cubic Pt3HfB [Pm-3m, no. 221] by r2SCAN -> electronic density of states near the Fermi level (within about 0.2 eV) 0.726 states/eV per atom
monoclinic WTl2Cl4Br2 [C2/m, no. 12], (001) facet, slab thickness = 11.4 Å by MS0 -> electronic density of states near the Fermi level (within about 0.2 eV) 1.155 states/eV per atom
ZrCuSi [P63/mmc] by HSE06 -> electronic density of states near the Fermi level (within about 0.2 eV) 0.300 states/eV per atom
cubic VZrMgSrO6 [F-43m, no. 216] by PBEsol -> electronic density of states near the Fermi level (within about 0.2 eV) 0.281 states/eV per atom, spin polarisation near the Fermi level 81.41 %, largest atomic spin magnetic moment 0.665 μB
orthorhombic Sn4NiMn3Lu2 [C222, no. 21], fixed Lu2Mn3NiGe4 cell by LDA -> electronic density of states near the Fermi level (within about 0.2 eV) 0.604 states/eV per atom, spin polarisation near the Fermi level -6.55 %, largest atomic spin magnetic moment 1.776 μB
hexagonal Ga4ZnSr [P6/mmm, no. 191] by HISS -> electronic density of states near the Fermi level (within about 0.2 eV) 0.353 states/eV per atom
γ-TiCu [P4/nmm], +0.75% shear strain between [001] and [100] by HSE06 -> electronic density of states near the Fermi level (within about 0.2 eV) 0.438 states/eV per atom, Fermi-surface average of v_F 4.764 10⁵ m/s, strain energy per atom 0.239 meV/atom, shear stress component 0.642 GPa
AlB2-type hafnium diboride [P6/mmm, no. 191] by LDA -> electronic density of states near the Fermi level (within about 0.2 eV) 0.096 states/eV per atom
SnSTe [P3m1] by rev-vdW-DF2 -> electronic density of states near the Fermi level (within about 0.2 eV) 0.462 states/eV per atom
tetragonal AlCuCo [I4mm, no. 107] by BEEF-vdW -> electronic density of states near the Fermi level (within about 0.2 eV) 0.502 states/eV per atom, Fermi-surface average of v_F 3.853 10⁵ m/s
tetragonal CuNiRu [P4mm, no. 99] by HISS -> electronic density of states near the Fermi level (within about 0.2 eV) 0.377 states/eV per atom, spin polarisation near the Fermi level -38.78 %, largest atomic spin magnetic moment 2.132 μB
cubic Zr3Ge [Pm-3m, no. 221], fixed Ti3Ge cell by r2SCAN -> electronic density of states near the Fermi level (within about 0.2 eV) 0.895 states/eV per atom, Fermi-surface average of v_F 4.650 10⁵ m/s, direction-averaged ω_p 6.265 eV, (ρλ)_avg over directions 6.597 10⁻¹⁶ Ω m²
trigonal Mo4W3Nb2 [P-3m1, no. 164], (11-20) facet, slab thickness = 8.9 Å by vdW-DF3-opt2 -> electronic density of states near the Fermi level (within about 0.2 eV) 0.746 states/eV per atom
Sc4Ir3 [R-3m] by mBEEF -> electronic density of states near the Fermi level (within about 0.2 eV) 0.602 states/eV per atom
hexagonal Pd5Co [P-62m, no. 189], +0.75% isotropic strain within the (10-10) plane by PBEsol -> electronic density of states near the Fermi level (within about 0.2 eV) 1.381 states/eV per atom, spin polarisation near the Fermi level -71.03 %, largest atomic spin magnetic moment 2.225 μB, strain energy per atom 1.466 meV/atom, average in-plane stress (tensile positive) 2.261 GPa
hexagonal ordered Hf0.5Zr0.5 [P-6m2, no. 187], +1% isotropic strain within the (0001) plane by PBEsol -> electronic density of states near the Fermi level (within about 0.2 eV) 0.963 states/eV per atom, Fermi-surface average of v_F 3.018 10⁵ m/s, strain energy per atom 2.441 meV/atom, average in-plane stress (tensile positive) 1.752 GPa